| crystal | space group | system | theory | remark | result | experimental value |
|---|---|---|---|---|---|---|
| Co4Ni2Cu | P3m1 | Ru substituting for Co (site 6 of 8), 12.5% Ru | DFT-LDA | doubtful | total spin magnetic moment of the cell 12.28 μ_B | - |
| Mg<sub>6</sub>CrO<sub>8</sub> | Fm-3m | - | r2SCAN+U | - | Mg-site V<sub>zz</sub> 0.55 ×10²¹ V/m²; electric field gradient asymmetry η at the magnesium nucleus 0.07; absolute value of the nuclear quadrupole coupling constant of magnesium 2.67 MHz; Mg NQR frequency ν<sub>NQR</sub> (highest line) 0.800 MHz; Cr-site V<sub>zz</sub> 10.9 ×10²¹ V/m²; electric field gradient asymmetry η at the chromium nucleus 0.00 | - |
| Ba2Pt3RhO12 | R-3m | - | r²SCAN | - | product of resistivity and electron mean free path along the least favourable axis 46.7 ×10⁻¹⁶ Ω m²; spin polarization of the current -100 % | - |
| WS<sub>1.727</sub>Te<sub>0.273</sub> | R3m | configurationally random alloy | HSE | - | E<sub>c</sub>(k ≈ (0.33, 0.33, 0)) − E<sub>VBM</sub> 1.66 eV; E<sub>c</sub>(k ≈ (0.33, 0.33, 0.5)) − E<sub>VBM</sub> 1.69 eV | - |
| MgO | Cmc2<sub>1</sub> | - | GGA-PBEsol | - | bulk modulus K 114 GPa | MgO (phase not stated): bulk modulus = 160 GPa (single crystal, adiabatic, Birch-Murnaghan fit, shock-wave Hugoniot) |
| amorphous aluminum-nitrogen (50 at.% Al and 50 at.% N) | - | point defect Te<sub>Al</sub> | HSE | this method missed its lab check in oxides; a learned potential made the glass | spread (1σ) across sites of the vertical defect level above E<sub>v</sub> for charge +2 to +1 0.34 eV; spread (1σ) across sites of the vertical defect level above E<sub>v</sub> for charge 0 to +1 0.54 eV | - |
| Sc6Rh7Al16 | Fm-3m | (111) surface, ending in 3 Sc over 3 Al and, on the other side, ending in 3 Al over Rh4Al2 | r²SCAN | - | average surface energy of the two slab faces 1.68 J/m²; average tensile surface stress (τ<sub>11</sub> + τ<sub>22</sub>)/2 1.9 N/m | - |
| Ca<sub>2</sub>Ni<sub>3</sub>O<sub>8</sub> | C2/m | (31-1) surface plane, spin polarization neglected | r2SCAN+U+rVV10 | - | surface energy γ 1.28 J/m² | - |
| Mg<sub>4</sub>NiIn | Immm | - | r²SCAN | - | Ni 3d partial density of states at the Fermi level per eV per Ni atom 0.28; In 5s partial density of states at the Fermi level per eV per In atom 0.066; In 5p partial density of states at the Fermi level per eV per In atom 0.55 | - |
| CaGeN<sub>2</sub> (110) grown on RbTmO<sub>2</sub> (10-14) | - | - | r2SCAN+rVV10 | - | ideal work of separation 1.38 J/m²; shortest nearest-neighbor distance across the interface 1.93 Å; interface dipole barrier 1.90 eV | - |
| Rb<sub>2</sub>PdRh<sub>2</sub>S<sub>4</sub> | Fmmm | - | r²SCAN | - | average electron effective mass 2.00 m_0 | - |
| Sc<sub>4</sub>Bi<sub>2</sub>SbSe | P2/m | - | r2SCAN+rVV10 | metallic, and in good metals electrons carry most of the heat | Pugh ratio (K/G) 1.66; longitudinal sound velocity v<sub>L</sub> 4.39 km s⁻¹; shear sound velocity 2.54 km s⁻¹; mean sound velocity v<sub>m</sub> 2.82 km s⁻¹; Debye temperature 288 K; minimum lattice contribution to the thermal conductivity 0.62 W/m-K | - |
| Li3AgZr2S6 | C2/m | - | r²SCAN | - | average electron effective mass 0.81 m_0 | - |
| La<sub>3</sub>ScS<sub>6</sub> | P2<sub>1</sub>/m | - | r2SCAN+rVV10 | - | n(La 5d) per atom summed over filled states 1.7; n(La 4f) per atom summed over filled states 0.2; lanthanum 4f band centre (filled states only, valence band top at zero) -1.48 eV; n(Sc 3d) per atom summed over filled states 1.5; n(S 3p) per atom summed over filled states 4.7; sulfur 3p band centre (filled states only, valence band top at zero) -1.99 eV | - |
| IrAl0.5Y0.5 | Pm-3m | random alloy | r²SCAN | - | ΔH<sub>f</sub> -0.78 eV/atom | - |
| MgMnTi(PO<sub>4</sub>)<sub>3</sub> | Cc | - | PBEsol+U | - | C<sub>11</sub> 186 GPa; C<sub>12</sub> 84.7 GPa; C<sub>13</sub> 86.0 GPa; C<sub>22</sub> 229 GPa; C<sub>23</sub> 99.5 GPa; C<sub>33</sub> 202 GPa | - |